Simulation summary

Task: estimate the r²SCAN result for La2MnScS5 [Cmc21, No. 36].
Answer: average QTAIM charge of La 1.84 e, average QTAIM charge of Mn 1.14 e, average QTAIM charge of Sc 1.78 e and average QTAIM charge of S -1.32 e

Task: estimate the r²SCAN result for La3RhAu2 [C2/m, No. 12].
Answer: DOS at EF 0.54 per eV per atom

Q: What does HSE give for Li2YbPuF8 [I-4]?
A: The computed smallest direct gap is 1.36 eV.

Task: estimate the r2SCAN+rVV10 result for Cr(110) on KCl(001) (rock salt structure).
Answer: separation between the metal and substrate slabs 2.43 Å

Task: estimate the HSE result for In5AlSb5As [P3m1] (remark: doubtful: it includes the strain energy of another functional's geometry).
Answer: E_f -0.24 eV per atom

Task: estimate the r²SCAN result for HfPtGa [P-62m, No. 189].
Answer: volume per atom 17.3 Å3/atom

Q: What does HSE give for BaGa2Ge2O8 [C2/c, No. 15]?
A: The computed bandgap energy is 5.33 eV.

Task: estimate the DD-RSH-CAM result for the point defect S_N in Ba4TiN4 [P-1, No. 2] (2i position, fractional coordinates 0.08, 0.64, 0.14).
Answer: transition level ε(+1/0) measured from the VBM 1.40 eV and transition level ε(+1/0) measured down from the CBM 0.51 eV

Task: estimate the r²SCAN result for MnPd3Au2 [Cmmm].
Answer: average QTAIM charge of Mn 1.04 e, average QTAIM charge of Pd -0.15 e and average QTAIM charge of Au -0.29 e

Task: estimate the GGA-PBEsol result for SrPt5 [P6/mmm, No. 191] ((10-10) plane strained biaxially by +2.4%, remaining dimensions unchanged).
Answer: D(E) averaged from about 0.2 eV below to about 0.2 eV above EF 0.649 states/eV per atom, elastic strain energy 27.35 meV/atom and average in-plane stress (tensile positive) 9.354 GPa

Q: What does r2SCAN, against HSE06's band edges give for the point defect Y_Ti in Ti7Sn3O20 [Cmmm, No. 65]?
A: The acceptor charge transition level referenced to the VBM is 0.20 eV and the deepest defect level measured from the nearest band edge is 0.20 eV.

Q: What does r2SCAN+rVV10 give for SrGaAlTe4 [P4/nbm, No. 125] (at a temperature of 300 K)?
A: The phonon frequency below which 50% of the heat is carried for a grain size of 100 nm is 40 1/cm and the phonon frequency below which 90% of the heat is carried for a grain size of 100 nm is 95 1/cm.